{"compound": "LuMg", "space_group": "No. 227", "method": "r2SCAN meta-GGA", "shear modulus μ [GPa]": 20, "Young's modulus [GPa]": 52}
{"compound": "RbHClF", "space_group": "No. 26", "method": "r2SCAN meta-GGA", "shear modulus μ [GPa]": 6.2, "Young's modulus [GPa]": 16.4}
{"compound": "Ni2CuZn", "space_group": "No. 123", "method": "r2SCAN meta-GGA", "shear modulus μ [GPa]": 65, "Young's modulus [GPa]": 174}
{"compound": "CsNaSe", "space_group": "No. 129", "method": "DFT (PBE)", "shear modulus μ [GPa]": 9, "Young's modulus [GPa]": 23}
{"compound": "AuGaS2", "space_group": "R-3m", "method": "r2SCAN+rVV10", "shear modulus μ [GPa]": 24.3, "Young's modulus [GPa]": 66.7}
{"compound": "BaP2N4", "space_group": "No. 182", "method": "r2SCAN meta-GGA", "shear modulus μ [GPa]": 87.1, "Young's modulus [GPa]": 221}
{"compound": "hexagonal perovskite BaNiO3", "method": "r2SCAN+rVV10", "shear modulus μ [GPa]": 33, "Young's modulus [GPa]": 90}
{"compound": "BaBeTiO4", "space_group": "No. 8", "method": "r2SCAN meta-GGA", "shear modulus μ [GPa]": 33.5, "Young's modulus [GPa]": 87}
{"compound": "NaGaH4", "space_group": "No. 63", "method": "DFT (PBE)", "shear modulus μ [GPa]": 7, "Young's modulus [GPa]": 18}
{"compound": "CaUO4", "space_group": "Cmmm", "system": "no spin", "method": "r2SCAN meta-GGA", "shear modulus μ [GPa]": 48, "Young's modulus [GPa]": 126}
{"compound": "Ti2Ta", "space_group": "No. 164", "method": "DFT (PBE)", "shear modulus μ [GPa]": 34, "Young's modulus [GPa]": 93}
{"compound": "Cs2AgSbBr6 double perovskite", "space_group": "No. 225", "method": "r2SCAN meta-GGA", "shear modulus μ [GPa]": 10, "Young's modulus [GPa]": 27}
{"compound": "HoIr3B", "space_group": "Pm-3m", "method": "DFT (PBE)", "shear modulus μ [GPa]": 109.6, "Young's modulus [GPa]": 283}
{"compound": "high-temperature clinoenstatite (MgSiO3)", "measured": "MgSiO3 (enstatite, orthorhombic pyroxene): shear modulus 75.7 GPa (298 K, isotropic average); MgSiO3 (phase not stated): Young's modulus 90 GPa (ceramic)", "method": "DFT (PBE)", "shear modulus μ [GPa]": 66.4, "Young's modulus [GPa]": 160}
{"compound": "CsTlPb2F6", "space_group": "No. 146", "method": "r2SCAN+rVV10", "shear modulus μ [GPa]": 6, "Young's modulus [GPa]": 18}
{"compound": "Tb2ReOs3", "space_group": "No. 194", "method": "DFT (PBE)", "shear modulus μ [GPa]": 43.1, "Young's modulus [GPa]": 121}
{"compound": "Hf2Cr3Fe", "space_group": "No. 166", "method": "DFT (PBE)", "shear modulus μ [GPa]": 66.1, "Young's modulus [GPa]": 177}
{"compound": "ilmenite NaBiO3", "space_group": "R-3", "method": "r2SCAN meta-GGA", "shear modulus μ [GPa]": 32, "Young's modulus [GPa]": 82}
{"compound": "Hf2Co3BeSi4", "space_group": "No. 115", "method": "r2SCAN meta-GGA", "shear modulus μ [GPa]": 103.8, "Young's modulus [GPa]": 264}
{"compound": "PrFeB4", "space_group": "No. 65", "method": "DFT (PBE)", "shear modulus μ [GPa]": 150, "Young's modulus [GPa]": 354}
{"compound": "PrSiB3", "space_group": "No. 127", "method": "DFT (PBE)", "shear modulus μ [GPa]": 91, "Young's modulus [GPa]": 225}
{"compound": "CaV2O6", "space_group": "C2/m", "method": "r2SCAN+U", "shear modulus μ [GPa]": 29, "Young's modulus [GPa]": 69}
{"compound": "Ba2CeO4", "space_group": "Pbam", "method": "r2SCAN meta-GGA", "shear modulus μ [GPa]": 38, "Young's modulus [GPa]": 100}
{"compound": "Li2SiTeO6", "space_group": "No. 146", "method": "r2SCAN+rVV10", "shear modulus μ [GPa]": 51, "Young's modulus [GPa]": 133}